First-principles data

With r2SCAN meta-GGA, we obtain for Al2B2SbAs3 (space group Cm) an average distance from the Sb site to its 2 nearest neighbors of 2.316 Å.